Calculated properties

CrNiF6 (space group R-3) was studied in r2SCAN+U, where its C11 equals 74.7 GPa, its C12 equals -9.3 GPa, its C13 equals 31.6 GPa, its C33 equals 111 GPa, its C44 equals 57.3 GPa and its C14 equals -24.8 GPa. B2Cl3I3 (space group Pm) (at 3 GPa) was studied in G0W0+BSE, where its binding energy E_b of the lowest-energy direct exciton equals 1.442 eV, its lowest dipole-allowed exciton energy equals 4.531 eV and its refractive index at 589 nm including excitonic effects equals 1.955. TbNaO2 (space group I41/amd) (+1% biaxial strain in the (001) plane) was studied in hybrid DFT (HSE06), where its computed band gap E_g equals 4.66 eV. LiO2 (lithium superoxide) (space group P21/c) was studied in hybrid DFT (HSE06), where its smallest eigenvalue of the electron effective-mass tensor equals 1.8 m_0, its conduction-band effective mass along the heaviest axis equals 4.2 m_0, its electron effective mass m_n* (density of states) equals 2.6 m_0, its N_C (300 K) equals 1e+20 per cm³, its hole effective mass m_h* equals 4.3 m_0 and its hole effective mass along the lightest direction equals 3.1 m_0. Within DFT-LDA, Ru (ruthenium metal) (+1.6% biaxial strain in the (0001) plane, other dimensions held) is found to have a computed band gap E_g of 0.00 eV. In experiments on unstrained Ru (hexagonal, P63/mmc), the band gap is 0 eV (a metal, no gap). Within AFQMC on the volume (with the RPA's size correction), GaCu2BS4 (space group I-4) is found to have a bulk modulus from auxiliary-field quantum Monte Carlo of 95.2 GPa, a V_AFQMC of 16.30 Å3/atom and an auxiliary-field quantum Monte Carlo correction to the volume of 1.3 %. Within hybrid DFT (HSE06), BaBi2Al2O7 (space group R32) is found to have a computed minimum direct band gap of 4.777 eV. Pd12TiSc3 (space group P-3m1) was studied in SevenNet-0 (machine-learned potential), where its C44 equals 23.56 GPa, its Poisson's ratio ν_H in the Hill approximation equals 0.397, its polycrystalline longitudinal sound velocity equals 4.429 km s⁻¹, its polycrystalline transverse sound velocity equals 1.834 km s⁻¹ and its θ_D from the mean sound velocity equals 245.5 K.